Crystal & Symmetry & Method & Result \\
\hline
W2MoSe9 & Cmmm & r2SCAN & unit cell volume 773.7 Å³; number of formula units Z 2; volume per atom 32.24 Å³ \\
Tl$_2$CuVSe$_4$ & #5 & r2SCAN+rVV10 & unit cell volume (Z = 2) 412.0 Å³; volume per atom 25.75 Å³ \\